Computed values

We ran r²SCAN on BaPdScS3 (Cmcm) and found that its number of 5p electrons per barium atom in filled states is 6.0, its occupied Ba 5p band center relative to the Fermi level is -12.87 eV, its number of 4d electrons per palladium atom in filled states is 9.0, its occupied Pd 4d band center relative to the Fermi level is -2.76 eV, its number of 3d electrons per scandium atom in filled states is 1.7 and its number of 3p electrons per sulfur atom in filled states is 4.9.

We ran r²SCAN on CaNi3Ga2 (P6/mmm) and found that its number of 3d electrons per nickel atom in filled states is 8.9, its occupied Ni 3d band center relative to the Fermi level is -1.83 eV, its number of 4s electrons per gallium atom in filled states is 1.3, its occupied Ga 4s band center relative to the Fermi level is -6.99 eV, its number of 4p electrons per gallium atom in filled states is 2.6 and its occupied Ga 4p band center relative to the Fermi level is -3.38 eV.